We ran DFT (r2SCAN) on Al7PSb6 in I-4m2 and found that its me* is 0.27 m0.
We ran DFT (r2SCAN) on La6YIn5 in Cmmm and found that its net magnetization is 0.13 μ_B/atom.
We ran r²SCAN+U+rVV10 on K4MnCl6 in Im-3m (remark: has imaginary modes; without LO-TO splitting) and found that its highest optical phonon frequency at Γ is 223 cm⁻¹.
When Ta3CrMo2 in P4/mmm is calculated with PET-OMat-S (machine-learned potential), the wavenumber of the lowest-lying optical phonon at the Brillouin zone centre (negative if imaginary) is 64.58 cm⁻¹.
We ran DFT (r2SCAN) on the (110) surface plane of Ag9Cu in C2/m (slab thickness = 11.2 Å) and found that its near-Fermi-level density of states (DOS, window half-width ≈ 0.2 eV) is 0.293 states/eV per atom.
When SrPdNiSi5 in Imm2 (on the lattice of SrPdNiGa5) is calculated with DFT (r2SCAN), the mean nearest-neighbour (NN) spacing is 2.477 Å and the mean distance between the Si site and its first-shell neighbors is 2.647 Å.
We ran r²SCAN + SOC on Ba2Sc2O5 in P4/mmm and found that its SOC-corrected r2SCAN band gap is 1.92 eV.
We ran r²SCAN with the coupling to phonons on Zr2Nb2Zn in I4/mmm (spin-orbit: if heavy) and found that its Sommerfeld coefficient γ (r2SCAN, SOC-corrected where applicable) is 28.32 mJ/(mol K²).
When HgGa2Te2 in R-3m is calculated with r²SCAN+D4, the shear modulus μ is 8 GPa and the E is 23 GPa.
We ran rMS-RPBEl on Co replacing Mo (12-fold site) in Mo3B2 in P4/mbm (substituted fraction x = 1/18) and found that its near-Fermi-level density of states (DOS, window half-width ≈ 0.4 eV) is 0.507 states/eV per atom.
We ran r²SCAN+SOC on the (101) surface plane of U3Si in I4/mcm (slab thickness = 7.3 Å) and found that its electron work function is 3.41 eV.
We ran DFT (r2SCAN) on a neutral vacant Ag site in Ru6IrAg in P4/mmm (32-atom host supercell, chemical potentials taken from the elemental phases) and found that its formation enthalpy is 1.28 eV.
We ran DFT (r2SCAN) on ScAgGa2 in Pnma and found that its ε2^inter(3 eV) is 17 and its ε2^inter(5 eV) is 8.4.
When ZnAl2S4 in I-4 is calculated with DFT (r2SCAN), the 16 component of the elastic stiffness tensor in Voigt notation is 1.0 GPa.
We ran hybrid DFT (HSE06) on LaBi2IO8 in Cmmm and found that its computed band gap Eg is 2.12 eV.
When SbPF6 in Pm is calculated with r²SCAN+rVV10, the cell volume per atom is 16.2 Å^3/atom.
We ran r²SCAN+D3(BJ) on a sheet of SnPtS3Se in Cm (1-layer-thick film) and found that its energy of cleavage is 0.34 J/m^2.
When Na3SbSe3 in P213 is calculated with r²SCAN+rVV10, the average on-site IFC (Na) is 27 N/m, the average on-site IFC (Sb) is 149 N/m and the average on-site IFC (Se) is 75 N/m.
When vanadium replacing Cu in SrCuSbOSe2 in P2_1/m is calculated with hybrid DFT (HSE06) (remark: further charges may be stable), the charge-state transition level (4-/2-) referenced to the VBM is 1.76 eV and the charge-state transition level (4-/2-) under the CBM is 0.10 eV.
When NiCuAs in P4/nmm is calculated with DFT (r2SCAN), the n(As 4p) per atom summed over filled states is 3.9 and the DOS-weighted average of E − EF over occupied As 4p states is -4.56 eV.
We ran r²SCAN+rVV10 on SrCaSeS in R3m and found that its distance to the convex hull is 30 meV per atom, its E_coh per atom is 4.89 eV atom⁻¹ and its density ρ is 3.74 g/cm3.
We ran r²SCAN+rVV10 on the hexagonal Si3N4(11-20)/BaZnO2(10-10) interface and found that its work of separation W_sep is 2.55 J/m^2, its minimum interfacial distance is 1.58 Å and its interfacial dipole shift is 5.82 eV.
When MnAgAu2 in P4/mmm is calculated with DFT (r2SCAN) (remark: metallic, and in good metals electrons carry most of the heat), the B/G is 5.23, the longitudinal sound velocity is 3.33 km s⁻¹, the transverse sound velocity is 1.30 km s⁻¹, the vm is 1.48 km s⁻¹, the Debye temperature TD is 171 K and the glass limit of κ_lat is 0.50 W/(m·K).
We ran HSE06 + SOC on electrons in Ba3Sr3Sb2N2 in P6_3/mmc and found that its maximum power factor per unit relaxation time (PF/τ) at room temperature is 7.4 ×10¹⁰ W/(m K² s), its maximum power factor per unit relaxation time (PF/τ) at 600 K is 22 ×10¹⁰ W/(m K² s) and its maximum power factor per unit relaxation time (PF/τ) at 900 K is 38 ×10¹⁰ W/(m K² s).